Task: estimate the r²SCAN+rVV10 result for the titanium trialuminide (112) [I4/mmm]/HoTl(110) [Pm3̄m] interface.
Answer: ideal work of separation 2.21 J/m², shortest interfacial contact distance 2.77 Å and ΔΦ (TiAl₃ relative to HoTl) 0.480 eV

Task: estimate the r²SCAN result for CuNdSi (P6₃/mmc, #194).
Answer: imaginary part of the dielectric constant due to interband transitions at 0.5 eV 21, imaginary part of the dielectric constant due to interband transitions at 0.75 eV 30, imaginary part of the dielectric constant due to interband transitions at 1 eV 47, imaginary part of the dielectric constant due to interband transitions at 1.25 eV 32, imaginary part of the dielectric constant due to interband transitions at 1.5 eV 19 and imaginary part of the dielectric constant due to interband transitions at 2 eV 8.9

Q: What does r²SCAN + SOC give for hole carriers in alpha-Bi₂O₃?
A: The thermoelectric power (TEP) at 600 K with doping of 1e+18 per cubic centimetre is 694 μV K⁻¹, the thermoelectric power (TEP) at 600 K with doping of 1e+19 per cubic centimetre is 496 μV K⁻¹, the thermoelectric power (TEP) at 600 K with doping of 1e+20 per cubic centimetre is 303 μV K⁻¹ and the thermoelectric power (TEP) at 600 K with doping of 1e+21 per cubic centimetre is 140 μV K⁻¹.

Q: What does r²SCAN give for Ga₂Cr₃V₃ (R32, #155)?
A: The mean V spin magnetic moment including the spin polarization it induces is 2.07 Bohr magnetons and the mean Cr spin magnetic moment including the spin polarization it induces is 2.58 Bohr magnetons.

Q: What does r²SCAN+rVV10 give for TlInPaBr6 (P-31c)?
A: The spin splitting between the valence band edges is 1.18 eV and the absolute difference between majority- and minority-spin CBM energies is 0.42 eV.

Task: estimate the r²SCAN result for InBa₂TlO₅ (Ima2, #46).
Answer: In-site Vzz 15.1 ×10²¹ V/m², asymmetry parameter η of the In EFG tensor 0.07, magnitude of the In quadrupole coupling constant 282 MHz and highest nuclear quadrupole resonance frequency of indium 46.9 MHz

Q: What does HSE give for Si on the Hf site in Hf₁₆.₆₇Si₁₆.₆₇O₆₆.₆₇ glass (remark: this method missed its lab check; a learned potential made the glass)?
A: The standard deviation of the site distribution of vertical levels for the -2 to -1 transition, referenced to the valence band top is 1.12 eV.

Task: estimate the r²SCAN+rVV10 and HSE06 result for half-Heusler BiPdCe.
Answer: C11 140 GPa, C12 51.3 GPa and C44 32.5 GPa

Q: What does HSE give for BaScO6I (P312)?
A: The CBM effective mass is 0.65 m_e.

Q: What does r²SCAN+D3(BJ) give for SeS (P1, #1) (remark: doubtful: it relaxed to a cell whose proportions differ from the given one's by over 8%)?
A: The volume is 25.9 Å³ per atom.

Task: estimate the r²SCAN result for Rh₄RaO₈ (R3̄m, #166).
Answer: DOS at EF with SOC 0.50 per eV per atom

Q: What does r²SCAN+rVV10 give for Zr₂Se₂S (R3̄m, #166)?
A: The bulk elastic modulus is 49 GPa.